## Nb2NiPd9 [No. 123]
r²SCAN results
magnetic moment: 0.00 μB per formula unit

## RuTaO5 [P2/c]
r2SCAN+rVV10 results
magnetic moment: 0.00 μB per formula unit

## Cs2ThPu3O12 [No. 12]
r²SCAN results
magnetic moment: 6.00 μB per formula unit

## SrY2Sc2O7 [No. 139]
r²SCAN results
magnetic moment: 0.00 μB per formula unit

## Ba3SrNi2P2O12 [No. 115]
r2SCAN+rVV10 results
remark: another spin order may be lower
magnetic moment: 5.99 μB per formula unit

## SrGa2As2 [No. 10]
r²SCAN results
magnetic moment: 0.00 μB per formula unit

## Y2CoIr4P3 [No. 115]
r²SCAN results
magnetic moment: 0.00 μB per formula unit

## InCrBr7 [No. 194]
r2SCAN+U+rVV10 results
magnetic moment: 0.00 μB per formula unit

## Sc(C2H3O3N2)(OH)F [No. 4]
HSE06 results
magnetic moment: 0.00 μB per formula unit

## In3GaSb4 [No. 215]
r2SCAN+rVV10 results
magnetic moment: 0.00 μB per formula unit

## Ni3AgCo2Sn2 [No. 6]
r²SCAN results
remark: another spin order may be lower
magnetic moment: 3.58 μB per formula unit

## YIr3C [No. 221]
PBEsol results
magnetic moment: 0.00 μB per formula unit